First-principles data

IrGa2 [Cmcm] / r2SCAN + spin-orbit coupling (remark: The undoped crystal's own electrons and holes change the coefficient by 10 μV/K or more up to 10²¹ per cm³ at 300 K, up to 10²¹ at 600 K and up to 10²¹ at 900 K, and the second set's often at heavier doping and lower temperature too. Those values hang on the overlap, and on giving electrons and holes the same relaxation time. HSE06 gives these bands no gap) / intrinsic a-axis thermopower at 300 K: 0 μV/K / intrinsic a-axis thermopower at 600 K: 1 μV/K / intrinsic a-axis thermopower at 900 K: 3 μV/K / undoped b-axis Seebeck coefficient at 300 K: 8 μV/K / undoped b-axis Seebeck coefficient at 600 K: 16 μV/K / undoped b-axis Seebeck coefficient at 900 K: 20 μV/K
NiAs-type MgSe, (0001)-plane biaxial strain: +2% / r²SCAN / strain energy per atom: 7.707 meV/atom / half-trace of the in-plane stress tensor (compression negative): 2.966 GPa
Mn12O5F19 [P1] / r2SCAN+U / manganese 3d density of states at the Fermi energy per eV per manganese atom: 0.20 / oxygen 2p density of states at the Fermi energy per eV per oxygen atom: 0.26 / fluorine 2p density of states at the Fermi energy per eV per fluorine atom: 0.036
InS [Pnnm], negative charge carriers (e⁻) / HSE06 + spin-orbit coupling / Seebeck coefficient S at T = 300 K and doping concentration 1e+18 cm⁻³: -434 μV/K / Seebeck coefficient S at T = 300 K and doping concentration 1e+19 cm⁻³: -242 μV/K / Seebeck coefficient S at T = 300 K and doping concentration 1e+20 cm⁻³: -88 μV/K
Na4PmTb3S8 [R-3m] / r²SCAN / conduction-band effective mass parallel to the ab plane: 0.53 m₀ / c-axis electron effective mass: 0.76 m₀
8H-SiC [P63mc], (10-10) surface, ending in half a plane of Si2C2 over Si3C3, from the bulk band edges / HSE / VBM depth below vacuum: 6.42 eV; vs observed: SiC (phase not stated): surface ionisation energy 6.46 eV (p-type; sum of electron affinity and band gap)
Ra2PoO4 [I4/mmm] / r²SCAN / mean atoms-in-molecules (AIM) basin volume for Ra: 28.9 Å³ / mean atoms-in-molecules (AIM) basin volume for Po: 15.0 Å³ / mean atoms-in-molecules (AIM) basin volume for O: 16.2 Å³
stibnite Sb2S3, Sb_S center, direct coordinates 0.38 0.25 0.56, Wyckoff symbol 4c / HSE / (3+/+) level relative to the valence band maximum: 0.76 eV / (3+/+) level's depth below the conduction band minimum: 1.07 eV / (+/-) level relative to the valence band maximum: 1.10 eV / (+/-) level's depth below the conduction band minimum: 0.74 eV